Simulation summary

Li2BaAsP in I4mm by DFT (PBEsol) → volume 20.4 Å³ per atom
D019 AlTi3 by DFT (r2SCAN) → unscreened plasma energy of free electrons 2.23 eV, least unscreened plasma energy over polarisations 1.65 eV, lowest plasmon 6.02 eV, sunlight absorbed by an opaque piece 41 %, daylight through a 10 nm film 19 %, width of hyperbolic range 0.00 eV
AgCsPS3 in C2/m, no. 12 by r2SCAN+SOC → valence spin splitting 0.00 meV, valence spin splitting coefficient α 0.00 eV Å, conduction spin splitting 0.00 meV, conduction spin splitting coefficient α 0.00 eV Å
Mo4Ru3 in I4/mmm, no. 139 by HSEsol → volume 14.5 Å³ per atom
GaCo2Cr in I4/mmm, no. 139 by hybrid DFT (HSE06) → density of states within about 0.4 eV of the Fermi level 0.365 states/eV per atom, spin polarisation near the Fermi level 32.19 %, largest spin moment on one atom 3.387 μB
SnPtO4 in I41md, no. 109, at 600 K by DFT (r2SCAN) → lattice thermal conductivity 8.2 W/(m K), isotopically pure lattice thermal conductivity 8.3 W/(m K), lattice thermal conductivity in 100 nm grains 6.3 W/(m K), lattice thermal diffusivity 2.5 mm²/s, isochoric heat capacity 3.28 MJ/(m³ K), heat capacity weighted anharmonic linewidth percent of frequency 2.4
Li2Ni3Cu3 in R-3m, no. 166, 1 + 1 superlattice by DFT (r2SCAN) → density of states within about 0.4 eV of the Fermi level 0.740 states/eV per atom
chalcopyrite SnBeAs2(001) surface, terminated by a half-occupied layer of As over BeSn, from the bulk band edges by hybrid DFT (HSE06) → surface electron affinity 4.05 eV